| compound | space group | method | unit cell volume (12 atoms) [Å³] |
|---|---|---|---|
| CoAu₂Ni₃Si₆ | P4mm | r2SCAN meta-GGA | 156.4 |